Computed values

Q: What does DFT (r2SCAN) give for the (100) face of PrOs2 [Ama2, No. 40]?
A: The adsorption energy of whole N2 in r2SCAN is -1.45 eV.

Task: estimate the DFT (r2SCAN) result for the (001) face of ReAl2 [Fddd, No. 70].
Answer: adsorption energy of whole N2 in r2SCAN -0.84 eV

Q: What does DFT (r2SCAN) give for the (010) face of Y4RhSe3 [Cmmm, No. 65]?
A: The adsorption energy of whole N2 in r2SCAN is -1.09 eV.